Computed values

HgYCsF6 in P312, No. 149 (-1% axial strain in the [0001] direction) was studied in r2SCAN meta-GGA, where its avg. transverse strain εT equals 0.195 %.

Within r2SCAN meta-GGA, BeCuSe2 in I-42d, No. 122 (-1% axial strain in the [110] direction) is found to have an avg. transverse strain εT of 0.361 %.

beta-chromium heminitride in P-31m, No. 162 (-1.6% axial strain in the [0001] direction) was studied in r2SCAN meta-GGA, where its avg. transverse strain εT equals 0.619 %.

InBN2 in P-4m2, No. 115 (+1.5% axial strain in the [001] direction) was studied in r2SCAN meta-GGA, where its avg. transverse strain εT equals -0.469 %.

Within GGA-PBEsol, Al3Co2Fe2Si in P4/mmm, No. 123 (+2% axial strain in the [001] direction) is found to have an avg. transverse strain εT of -0.577 %.